First-principles data

crystal & space group & system & method & remark & result \\
\hline
tetragonal Cr$_2$FeB$_2$ & P4/mbm, no. 127 & - & r²SCAN & - & electrons per atom (filled shells, Cr 3d) 5.2; band centre from the Fermi level (filled shells, Cr 3d) -2.84 eV; electrons per atom (filled shells, Fe 3d) 6.6; band centre from the Fermi level (filled shells, Fe 3d) -3.29 eV; electrons per atom (filled shells, B 2p) 2.6; band centre from the Fermi level (filled shells, B 2p) -4.90 eV \\
β-Ga2O3 & C2/m & Be on Ga's site next to a vacancy of Ga & HSE & Be_Ga–v_Ga(+1) can rearrange into a lower defect; a lower state of Be_Ga–v_Ga(+1) may be missing; Be_Ga–v_Ga can rearrange into a lower defect & net spin moment (charge +1) 1 μB \\
I-42d AgAlSe2(101) on P-4m2 InGaP2(100) [zincblende (110)] & - & - & r²SCAN+rVV10 & - & work of separation 0.72 J/m²; shortest distance across 2.39 Å; interface dipole 0.51 eV \\
Ni5InSe8 & F-43m & - & r²SCAN & - & mean Bader basin volume (Ni) 11.8 Å³; mean Bader basin volume (In) 20.0 Å³; mean Bader basin volume (Se) 24.6 Å³ \\
tetragonal NbFeNi$_2$ & I4/mmm, no. 139 & - & r²SCAN & - & states at the Fermi level per eV per atom of its element (Nb 4d) 0.62; states at the Fermi level per eV per atom of its element (Fe 3d) 0.62; states at the Fermi level per eV per atom of its element (Ni 3d) 0.49 \\
Sr6Cr9O2S22 & R-3 & at 300 K & r²SCAN & - & frequency below which heat is carried (50%) 36 cm-1; frequency below which heat is carried (90%) 114 cm-1 \\
orthorhombic ZrPt$_2$Zn & Pmmn, no. 59 & - & r²SCAN & - & elastic constant (C11) 297 GPa; elastic constant (C12) 98.7 GPa; elastic constant (C13) 174 GPa; elastic constant (C22) 355 GPa; elastic constant (C23) 119 GPa; elastic constant (C33) 279 GPa \\
ZnTe & - & Br migration by the interstitial mechanism, zinc-blende, charge -1 & r²SCAN & this method missed its lab check & migration barrier (in all three dimensions) 0.90 eV \\